Calculated properties

1. AgPtMn2 in F222: HISS unit-cell volume 264.3 Å³, number of formula units Z 4
2. Cu2MgSiOTe3 in Cm: MACE-MPA-0 (machine-learned potential) unit-cell volume 374.7 Å³, number of atoms in the cell 16, volume per atom 23.42 Å³
3. YAgAl in P-62m: PBEsol unit-cell volume (9 atoms) 186.0 Å³
4. ZrHf2SSe5 in Cm: rVV10 unit-cell volume (18 atoms) 457.7 Å³
5. TiHfZn2N4 in Pc: r2SCAN unit-cell volume 384.3 Å³, number of atoms in the cell 32
6. IrSbTe in Pca2_1: r2SCAN unit-cell volume 268.2 Å³, number of atoms in the cell 12
7. FeNb2TaZr2 in C2/m: MACE-MPA-0 (machine-learned potential) unit-cell volume 223.9 Å³, number of formula units Z 2
8. NaSbF6 in Fm-3m: rev-vdW-DF2 unit-cell volume (Z = 4) 606.8 Å³
9. Ag2InSn in Cmmm: PET-MAD-S 1.6 (machine-learned potential) unit-cell volume 167.6 Å³, number of atoms in the cell 8
10. IrRbCs2Cl6 in Fm-3m: r2SCAN+rVV10 unit-cell volume (40 atoms) 1234 Å³
11. ScSiTe3 in P-31m: rev-vdW-DF2 unit-cell volume 302.0 Å³, number of formula units Z 2
12. In4Au3PtBa2 in P-4m2: r2SCAN unit-cell volume 259.7 Å³, number of formula units Z 1
13. CrWO6 in P4/nmm: PBEsol unit-cell volume 221.9 Å³, number of formula units Z 2, volume per atom 13.87 Å³
14. Ti4Sr3RaO12 in I4mm: r2SCANh unit-cell volume 490.8 Å³, number of formula units Z 2
15. ZnSn2MgTe4 in P2/m: PBEsol unit-cell volume 221.0 Å³, number of formula units Z 1
16. As2Se3 in P-3m1: r2SCAN+D3(BJ) unit-cell volume (5 atoms) 116.1 Å³, volume per atom 23.22 Å³